Task: estimate the HSEsol result for AgCuIn (I4mm, tetragonal).
Answer: cell volume V 98.85 Å³ and number of atoms in the cell 6

Q: What does DFT-PBEsol give for Hg2STe (Pmn21)?
A: The cell volume V is 238.1 Å³ and the number of formula units Z is 2.

Q: What does DFT-PBEsol give for Mn15Co (Pm-3m)?
A: The cell volume (Z = 1) is 172.8 Å³.

Q: What does DFT-PBE give for Hg2P2Pb (P-4m2, tetragonal)?
A: The cell volume V (Z = 1) is 120.5 Å³.

Q: What does DFT-PBE give for GePdPt (I-4m2, tetragonal)?
A: The unit cell volume (6 atoms) is 102.8 Å³.

Q: What does MACE-MPA-0 (machine-learned potential) give for CuI2P2Rh2 (F-43m, cubic)?
A: The unit cell volume (56 atoms) is 1237 Å³.

Task: estimate the DFT (r2SCAN) result for O6PaScV (C2, monoclinic).
Answer: unit-cell volume 439.9 Å³ and number of atoms in the cell 36

Q: What does DFT-PBEsol give for BiS3Sb2Sc6 (C2/m, monoclinic)?
A: The cell volume V is 495.8 Å³ and the number of formula units Z is 2.

Task: estimate the DFT-PBEsol result for TlCdCrBr6 (P312).
Answer: unit-cell volume (Z = 1) 284.2 Å³

Task: estimate the DFT-PBEsol result for AsGaHgS (R3m, rhombohedral).
Answer: cell volume V (hexagonal axes) 285.8 Å³, number of formula units Z 3 and volume per atom 23.81 Å³

Task: estimate the DFT (r2SCAN) result for Mo10Ta4TiW (Cmmm, orthorhombic).
Answer: volume of the conventional unit cell 516.7 Å³ and number of formula units Z 2

Q: What does PET-MAD-S 1.6 (machine-learned potential) give for L10 CuNi?
A: The volume of the conventional unit cell (2 atoms) is 21.68 Å³.

Task: estimate the DFT (r2SCAN) result for BaF4 (R-3m).
Answer: volume of the conventional unit cell (hexagonal axes) 210.8 Å³ and number of formula units Z 3

Task: estimate the DFT-PBEsol result for CoNi2Pt (F222, orthorhombic).
Answer: conventional cell volume 186.8 Å³, number of formula units Z 4 and volume per atom 11.68 Å³

Task: estimate the N12 result for SrCa3Ag6Ge2 (R3m) (remark: doubtful: it relaxed to a cell whose proportions differ from the given one's by over 8%).
Answer: volume of the conventional unit cell (hexagonal axes) 780.3 Å³ and number of formula units Z 3

Q: What does PET-OMAD-S (machine-learned potential) give for Al5Zn3 (Cmmm, orthorhombic)?
A: The volume of the conventional unit cell is 247.6 Å³ and the number of atoms in the cell is 16.

Task: estimate the DFT (r2SCAN) result for AlC2MgMo4 (P-6m2, hexagonal).
Answer: unit cell volume 110.2 Å³ and number of atoms in the cell 8

Q: What does SevenNet-l3i5 (machine-learned potential) give for AuCdNiSr (R3m, rhombohedral)?
A: The cell volume V (hexagonal axes) is 287.3 Å³ and the number of formula units Z is 3.

Q: What does BEEF-vdW give for CaLaPd6 (P4/mmm, tetragonal)?
A: The unit-cell volume (8 atoms) is 151.1 Å³.

Q: What does DFT-PBEsol give for Bi2O2Se (I4/mmm, tetragonal)?
A: The volume of the conventional unit cell is 182.6 Å³ and the number of formula units Z is 2.

Task: estimate the r²SCAN+rVV10 result for InLu3Te5 (P2_1/m, monoclinic).
Answer: unit-cell volume 584.8 Å³ and number of formula units Z 2

Q: What does DFT (r2SCAN) give for Zr4Pb3C3 (R-3m)?
A: The unit cell volume (hexagonal axes, Z = 3) is 580.5 Å³.

Q: What does DFT (r2SCAN) give for Ti2MoAl5 (Pmm2)?
A: The unit cell volume (Z = 1) is 124.0 Å³ and the volume per atom is 15.51 Å³.

Q: What does r²SCAN+U give for AgCl3Mn (Pm-3m, cubic)?
A: The unit cell volume (5 atoms) is 119.5 Å³.

Q: What does MACE-MPA-0+D3(BJ) (machine-learned potential) give for ZrTiO4 (C2/m)?
A: The unit cell volume is 315.5 Å³ and the number of atoms in the cell is 24.

Q: What does revPBE give for Fe (Fm-3m) (remark: doubtful)?
A: The cell volume (4 atoms) is 41.57 Å³ and the volume per atom is 10.39 Å³.

Task: estimate the DFT-PBE result for defect chalcopyrite ZnGa2S4 (I-4).
Answer: unit cell volume 303.1 Å³, number of formula units Z 2 and volume per atom 21.65 Å³

Q: What does hybrid DFT (HSE06) give for Th3PoO8 (Pm-3m)?
A: The unit cell volume is 170.3 Å³ and the number of formula units Z is 1.

Task: estimate the GFN1-xTB (tight binding) result for As4In5P (I-4, tetragonal).
Answer: unit-cell volume 555.0 Å³ and number of formula units Z 2

Q: What does DFT (r2SCAN) give for CaFe2O4-type BaDy2O4?
A: The volume of the conventional unit cell (Z = 4) is 435.4 Å³.

Task: estimate the N12 result for CaLuZn4 (F-43m, cubic).
Answer: cell volume 448.4 Å³ and number of atoms in the cell 24

Q: What does SevenNet-l3i5 (machine-learned potential) give for CaFe2O6Sr (P4/mmm, tetragonal)?
A: The unit cell volume is 116.3 Å³, the number of formula units Z is 1 and the volume per atom is 11.63 Å³.